Compound  Space group  System  Theory  Remark  Result
hexagonal Ta4ZnGaC2  P-6m2, #187  cadmium incorporated on the gallium sublattice (CdGa), 1 in 4  HSE06  -  substitutional energy 0.90 eV
monoclinic KEu2Si4O10F  P21/c, #14  -  r2SCAN  -  E_form -3.14 eV per atom
rhombohedral Sc3S4  R-3m, #166  -  r2SCAN+rVV10  -  V/N 20.3 Å3/atom
orthorhombic InGa2Al2N5  Imm2, #44  -  HSE06  -  computed minimum direct energy gap 2.699 eV
TiZn2In  P4/mmm  -  anisotropic Eliashberg theory in r2SCAN  -  anisotropic Migdal–Eliashberg critical temperature Tc calculated with r²SCAN 0.0 K
monoclinic CdClI  Cm, #8  Cm order with 50% unlike pairs  HSE06+D3  -  V/N 31.3 Å3/atom
W3Mo  Immm  -  r2SCAN  -  product of resistivity and electron mean free path along the least favourable axis 8.72 ×10⁻¹⁶ Ω m²
ThPd6Pb  P4/mmm  -  r2SCAN  -  product of resistivity and electron mean free path along the least favourable axis 36.0 ×10⁻¹⁶ Ω m²
orthorhombic BaSrSiO4  P212121, #19  at 600 K  r2SCAN  -  κ_lat 1.1 W/m·K; lattice contribution to thermal conductivity in the isotopically pure limit 1.1 W/m·K; phonon thermal conductivity for a grain size of 100 nm 0.99 W/m·K; thermal diffusivity α (lattice only) 0.41 mm²/s; CV/V 2.55 MJ/(m³ K); heat-capacity-weighted anharmonic phonon linewidth as a percentage of frequency 6.4
cubic FeCo7  Fm-3m, #225  +1% biaxial strain in the (001) plane  PBEsol+DMFT  -  highest long-lived on-site d-electron moment in the paramagnetic (PM) phase 1.758 μ_B; largest instantaneous d-electron local moment 2.343 μ_B
orthorhombic Ho3Ir3Ga8  Immm, #71  -  r2SCAN  -  DOS at EF with SOC 0.43 per eV per atom
orthorhombic KCu2NbSe4  Ama2, #40  titanium incorporated on the niobium sublattice (TiNb)  r2SCAN+rVV10 with HSE06 band edges  -  no. of unpaired electrons for defect charge 0 1; no. of unpaired electrons for defect charge -1 0.00
cubic Mo6AlGe  Pm-3, #200  -  r2SCAN  -  V/N 15.1 Å3/atom
a-(ZnO)0.75(SnO2)0.16(GeO2)0.09  -  -  r2SCAN+rVV10  a learned potential made the glass; this method failed its lab check; its conductivities tend to be low  100 K thermal conductivity by the Allen-Feldman (AF) method 0.463 W/m·K; 150 K thermal conductivity by the Allen-Feldman (AF) method 0.591 W/m·K; 200 K thermal conductivity by the Allen-Feldman (AF) method 0.675 W/m·K; 250 K thermal conductivity by the Allen-Feldman (AF) method 0.732 W/m·K; 400 K thermal conductivity by the Allen-Feldman (AF) method 0.816 W/m·K; 500 K thermal conductivity by the Allen-Feldman (AF) method 0.841 W/m·K
orthorhombic Ni2PtS4  Imma, #74  -  r2SCAN  -  Ni–S nearest-neighbor distance 2.20 Å; Pt–S nearest-neighbor distance 2.38 Å
trigonal Cd2ZnTe3  P3m1, #156  +0.5% biaxial strain in the (0001) plane  AM05  -  E(ε) − E(0) 0.339 meV/atom; average in-plane stress (tensile positive) 0.373 GPa
monoclinic CaHg2O3  C2, #5  -  r2SCAN  -  volumetric mass density 8.03 g/cc; energy relative to competing phases 6 meV/atom; cohesive energy per atom 3.33 eV per atom
tetragonal CaMg4Si2  P42/mnm, #136  -  r2SCAN  metallic, and in good metals electrons carry most of the heat  K/G 1.49; longitudinal sound velocity 6.86 km/s; speed of sound (transverse waves) 4.09 km/s; vm 4.52 km/s; Debye temperature 484 K; κ_min 1.1 W/m·K
trigonal Fr3KTe2O8  P-3m1, #164  -  r2SCAN shifted to the HSE06 gap  -  energy at which direct absorption first reaches 1 per micrometre 5.10 eV; computed energy difference ΔE (absorption onset minus band gap) 0.42 eV; energy at which direct absorption first reaches 10 per micrometre 5.46 eV; direct absorption coefficient at 589 nm 0.00 per μm; ideal solar cell efficiency η (thickness L = 0.5 μm, direct absorption) 0.0 %
monoclinic Ti5VC3  C2/m, #12  -  r2SCAN  -  average interband ε₂ between 800 and 2500 nm 23
Rb2NaMnF6  I4/mmm  at 300 K  r2SCAN+U  -  intragranular κ_lat along the a axis (grain size 100 nm) 1.4 W/m·K; phonon thermal conductivity in the b direction inside one 100 nm grain 1.4 W/m·K; lattice thermal conductivity κL of an individual 100 nm crystallite along the c axis 1.5 W/m·K
orthorhombic Ag6Zn5In  Cmmm, #65  -  r2SCAN  -  Ag–Zn nearest-neighbor distance 2.68 Å; Ag–In nearest-neighbor distance 2.85 Å
rhombohedral BiAsSe3  R3m, #160  -  r2SCAN+rVV10 and r2SCAN  -  electron–LO-phonon coupling constant αe 0.596; electron-polaron binding energy Eb 11 meV; conduction-band polaron mass 0.23 m_0; averaged LO-phonon energy ELO 18 meV
hexagonal Sr7H12At2  P-6, #174  -  r2SCAN  -  E_form -0.80 eV per atom
rhombohedral BiCrS2  R-3m, #166  -  r2SCAN  -  σ_abs/V for a small spherical nanoparticle in water at λ = 400–700 nm 15 μm²/μm³; σ_abs/V for a small spherical nanoparticle in water at λ = 700–1350 nm 10 μm²/μm³
hexagonal La2Tc2Cl  P63/mmc, #194  -  r2SCAN+rVV10  -  E_form -0.86 eV per atom
pyrite-type platinum diphosphide  -  silicon incorporated on the phosphorus sublattice (SiP)  HSE06  -  trap level Et − Ev (-1/0) 0.00 eV; trap depth Ec − Et (-1/0) 1.68 eV
K2LiAlH6  Fm-3m  -  r2SCAN+rVV10  -  E_form -0.38 eV per atom
orthorhombic InAlN2  Pna21, #33  nitrogen interstitial (N_i), in equilibrium with the phases into which the crystal would decompose  r2SCAN with HSE06 band edges  -  ΔEf(q = +3) with the Fermi energy at the VBM 1.47 eV; ΔEf(q = +1) with the Fermi energy at the VBM 2.22 eV; ΔEf(q = 0) with the Fermi energy at the VBM 4.35 eV; ΔEf(q = -1) with the Fermi energy at the VBM 7.18 eV
orthorhombic CsLiDy2S4  Cmcm, #63  -  r2SCAN+rVV10  -  ΔE(VB1–VB2) 0.00 eV
CuBeGaSe3  Cm  -  HSE06  -  net spin moment 0.00 μ_B/atom
Sc4NiAl3  P4/mmm  -  r2SCAN  -  3d-projected local density of states at the Fermi level per eV per scandium atom 0.47; 3d-projected local density of states at the Fermi level per eV per nickel atom 0.46; 3p-projected local density of states at the Fermi level per eV per aluminum atom 0.16